* Ti2NbC (C2/m): MACE-MPA-0 (machine-learned potential) (remark: without LO-TO splitting) highest-frequency Γ mode without LO–TO splitting 599 cm⁻¹
* TaSi2(10-10) [P6422] deposited on LaInO3(100) [Pnma]: r2SCAN+rVV10 (remark: this method failed a lab check: work of separation) interface separation energy 2.32 J m-2
* Ca1 La1 N1 O1 (#160): DFT (r2SCAN) Bader volume averaged over Ca sites 12.7 Å³, Bader volume averaged over La sites 19.3 Å³, Bader volume averaged over O sites 16.5 Å³, Bader volume averaged over N sites 17.8 Å³
* ordered PbSn3Se3.5S0.5 (#8): r2SCAN+rVV10 cell length a 12.68 Å, unit-cell edge length b 8.466 Å, lattice parameter c 8.622 Å, density 6.589 g/cm^3, mean distance to the closest neighbouring atom 2.724 Å, angle between the a and c axes of the conventional cell 111.3 degrees
* ScTi2AlN (P4/mmm): DFT (r2SCAN) shear modulus of elasticity 69.7 GPa, modulus of elasticity in tension 181 GPa, Poisson's ratio 0.30, density 4.06 g/cm^3, inverse volume compressibility 150 GPa, universal anisotropy index A^U 1.1
* Pt2S2SeTe (Pm), +1.5% shear strain between [010] and [100]: rVV10 (remark: without LO-TO splitting) highest-frequency Γ mode without LO–TO splitting 278 cm⁻¹
* C1 Nb2 Zn1 (#194): DFT (r2SCAN) absorption cross section per particle volume (C_abs/V) for a small sphere immersed in water, 400 to 700 nm 12 μm²/μm³, absorption cross section per particle volume (C_abs/V) for a small sphere immersed in water, 700 to 1350 nm 4.6 μm²/μm³
* rhombohedral Sb2Te3 (R-3m): r2SCANh computed Eg 0.84 eV; vs lab value: band gap 0.3 eV (tetradymite, 298 K)
* PuBi (Fm-3m): r2SCAN+rVV10 Re εr at 633 nm wavelength 5.5, imaginary relative permittivity (2nk) at 633 nm 13
* Ge1 Sn1 Tb1 (#63): DFT (r2SCAN) bulk modulus 72 GPa
* Ba1 O3 Sr2 (#164): DFT (r2SCAN) bulk modulus divided by modulus of rigidity 1.72, speed of sound (longitudinal) 5.33 km/s, transverse sound velocity 3.05 km/s, average elastic wave velocity vm 3.38 km/s, Debye temperature TD 381 K, glass limit of κ_lat 0.91 W/(m·K)
* Ga1 La1 S5 Sr2 (#62): DFT (r2SCAN) density 4.01 g/cm^3, energy relative to competing phases 26 meV atom⁻¹, cohesive energy of the solid 4.83 eV/atom
* LiCa3RuO6 (R-3c): DFT (r2SCAN) C11 200 GPa, C12 88.5 GPa, C13 57.2 GPa, C33 218 GPa, C44 63.7 GPa, C14 -0.1 GPa
* Ge1 N2 Ti4 (#63): PET-OMat-S (machine-learned potential) bulk modulus 186 GPa
* Al2 Ca1 S2 Se2 (#66): GW (G₀W₀@r2SCAN) computed Eg^dir 5.14 eV, quasiparticle weight at the valence band maximum 0.79, quasiparticle weight at the conduction band minimum 0.82, computed SOC-corrected band gap 4.99 eV, computed smallest direct gap including spin–orbit coupling (SOC) 5.10 eV
* wurtzite CuH: rVV10 orientation-averaged shear modulus G 29.8 GPa, isotropic Young's modulus 81.6 GPa, isotropic transverse contraction ratio 0.369, C11 144 GPa, C12 83.5 GPa, C13 83.7 GPa
* Cd31 Cr1 O16 Te16 (#5): DFT (r2SCAN) density 6.41 g/cm^3, energy relative to competing phases 162 meV atom⁻¹, cohesive energy of the solid 2.64 eV/atom, DOS(EF) 0.05 per eV per atom
* Cu1 Pd3 Sb8 (#148): DFT (r2SCAN) N_4d(EF) of Pd in states/(eV·Pd atom) 0.16, N_3d(EF) of Cu in states/(eV·Cu atom) 0.15, N_5s(EF) of Sb in states/(eV·Sb atom) 0.047, N_5p(EF) of Sb in states/(eV·Sb atom) 0.36
* Dy2 Mn1 Ni1 O6 (#14): r2SCAN+U avg. on-site spring constant k of Dy 228 N/m, avg. on-site spring constant k of Ni 223 N/m, avg. on-site spring constant k of Mn 472 N/m, avg. on-site spring constant k of O 201 N/m
* Hg1 O2 Rb2 (#139): DFT (r2SCAN) square root of the c-axis mean-square displacement (MSD) of Rb at 298 K 0.138 Å, rms displacement of Rb perpendicular to c at 298 K 0.140 Å, square root of the c-axis mean-square displacement (MSD) of Hg at 298 K 0.124 Å, rms displacement of Hg perpendicular to c at 298 K 0.135 Å, square root of the c-axis mean-square displacement (MSD) of O at 298 K 0.129 Å, rms displacement of O perpendicular to c at 298 K 0.156 Å
* amorphous Zr53Al47 oxide: r2SCAN+rVV10 (remark: a learned potential made the glass; this method failed its lab check; its conductivities tend to be low) diffuson thermal conductivity (Allen-Feldman) at room temperature 1.11 W/(m·K), coefficient of thermal diffusivity at room temperature 0.440 mm²/s
* As1 Ga1 S1 Zn1 (#160), hole transport: r2SCAN + SOC Seebeck coefficient α for a doping density of 1e+18/cm³ at 900 K 602 μV K⁻¹, Seebeck coefficient α for a doping density of 1e+19/cm³ at 900 K 406 μV K⁻¹, Seebeck coefficient α for a doping density of 1e+20/cm³ at 900 K 229 μV K⁻¹, Seebeck coefficient α for a doping density of 1e+21/cm³ at 900 K 91 μV K⁻¹
* SrNi2Zn3 (Cmcm): DFT (r2SCAN) shear modulus of elasticity 30.3 GPa, modulus of elasticity in tension 81.1 GPa, Poisson's ratio 0.34, density 6.59 g/cm^3, inverse volume compressibility 80.7 GPa, universal anisotropy index A^U 1.9
* Ca1 K3 O9 Pu2 (#164): DFT (r2SCAN) mean atomic volume 15.4 Å^3/atom
* As–Te–Se glass (31 at.% As, 11 at.% Te and 58 at.% Se): r2SCAN with HSE06's shift (remark: a learned potential made the glass; this method failed a lab check: Tauc gap, between like materials) computed Eg (Tauc) 1.356 eV
* Zr3Ga3Al, (100) film, about 10 Å thick (on the ordered crystal's own axes), with Cd for the outermost Al: DFT (r2SCAN) electronic density of states near the Fermi level (within about 0.2 eV) 0.577 states/eV per atom
* Rh3 Sb1 (#194): DFT (r2SCAN) bare intraband plasma frequency ħω_p 3.96 eV, minimum Drude plasma frequency over polarization directions 3.47 eV, lowest bulk plasmon energy 18.81 eV, −ε′/ε″ (633 nm) 0.04, solar absorptance of an opaque sample 36 %, visible transmittance T_vis at a film thickness of 10 nm 13 %
* Al1 N8 Ti7 (#225), phosphorus dissolved at low concentration: DFT (r2SCAN) (remark: it replaces N) solution enthalpy at the solid solubility limit 2.77 eV, volume change 11.9 Å³ per solute atom
* La2 Mg1 Nb1 O6 (#14): DFT (r2SCAN) mh* (7° from c*) 3.4 m0, mh* (∥ b) 5.4 m0, hole effective mass at 7° from the a axis 9.0 m0
* C1 Ga1 Ta2 (#166): r2SCAN+D3(BJ) electronic density of states near the Fermi level (within about 0.2 eV) 0.452 states/eV per atom, average vF 5.303 10⁵ m/s
* Bi1 Sb2 Te4(10-11) slab (#166), top layer Sb, then Te: r2SCAN+rVV10 specific surface energy 0.33 J m-2
* C18H16N2O (#2): r2SCAN+rVV10 shifted to the HSE06 gap refractive index extrapolated to infinite wavelength 1.90, high-frequency relative permittivity 3.59, real refractive index (589 nm) 2.02, optical anisotropy Δn in the long-wavelength limit 0.613, birefringence value (Δn) at λ = 589 nm 0.836, photon energy hν at the 1 per micron onset of direct absorption 3.06 eV